ordered Ta$_{0.5}$Nb$_{0.5}$W (No. 123) | DFT-PBE | DOS within ~0.2 eV of E$_{F}$: 0.705 states/eV per atom | Fermi-surface average of v$_{F}$: 6.544 10⁵ m/s
VAl3 (I4/mmm), on the lattice of AgAl3 | AM05 (remark: doubtful) | DOS within ~0.2 eV of E$_{F}$: 0.317 states/eV per atom